Simulation summary

When ZnRhTa2 in P4mm is calculated with DFT-r2SCAN, the total magnetic moment is 0.00 μB per formula unit.

When LiMgAlH6 in P2 is calculated with DFT-r2SCAN, the net magnetic moment per formula unit is 0.00 μB.

We ran LAK on Ni2H in R-3m and found that its total spin moment is 1.09 μB/formula unit.

When Pd6LaSi3 in P4212 is calculated with DFT-r2SCAN, the magnetic moment is 0.00 μB/formula unit.

When Ru2CaPbO6 in I-42m is calculated with DFT-PBE (remark: another spin order may be lower), the magnetic moment per formula unit is 3.35 μB.

When K2VO(P2O7) in P4bm is calculated with DFT-r2SCAN (remark: the magnetic order is undecided), the total spin moment is 0.00 μB per formula unit.

We ran DFT-r2SCAN on Mo6Co16Si7 in Fm-3m (remark: the magnetic order is undecided) and found that its total magnetic moment per formula unit is 16.94 μB.

We ran DFT-r2SCAN on MnCuBa2F9 in P21 (remark: another spin order may be lower) and found that its magnetic moment per formula unit is 3.00 μB.